Calculated properties

formula  space group  system  method  result  measured
LiSrSb  Pnma  -  diffusion Monte Carlo on cohesion (with LDA's fixed nodes)  DMC cohesive energy 3.12 eV/atom  -
RbAg2PS4  I-42m  -  HSE  calculated energy band gap 2.27 eV  -
MgH2SO4F2  P2_1/c  -  r²SCAN+rVV10  density ρ 2.35 g/cm3; energy above the convex hull of competing phases 50 meV atom⁻¹; cohesion energy 4.25 eV/atom  -
4H-SiC:Sc ([Sc] = 10^16.1 cm⁻³, growth temperature 1600 °C, anion share 1)  -  -  VASP (PBEsol)  log10 of the free hole concentration p in cm⁻³ 15.30; acceptor ionization energy 0.286 eV; log₁₀(solubility/cm⁻³) 15.54; dopant supersaturation 0.208 eV  -
lithium borofluoride  I-4  -  r²SCAN  density ρ 1.76 g/cm3; energy above the convex hull of competing phases 14 meV atom⁻¹  LiBF4 (P3121): density 1.967 g/cm³
YBr  C2/m  -  r²SCAN+D4  calculated energy band gap 0.00 eV  -
Mn2CoF6  C2/c  -  r²SCAN+U  maximum on-site magnetic moment 4.38 μ_B; magnetization 0.82 T; FM stabilisation energy against the most favourable competing order -12.5 meV per magnetic atom  -
Nb3TaTi2  P4/mmm  no spin  GGA-PBE  shear modulus μ 21 GPa; Young's modulus E 59 GPa  -
SnCu3  P6_3/mmc  neutral antisite copper on the tin sublattice (Cu_Sn), 24-atom cell  r²SCAN  DOS within ~0.4 eV of E_F 0.283 states/eV per atom  -
ZnO  F-43m  +1.2% uniaxial strain along [110]  r²SCAN  conduction-band effective mass 0.18 m_0  unstrained ZnO (P63mc): electron mass 0.28 m_e (density-of-states)
BiPt2Y2Sb  P-4m2  -  GGA-PBE  volume per atom 24.9 A^3/atom  -
CaNi5  P63mc  -  r²SCAN  volume per atom 13.1 A^3/atom  -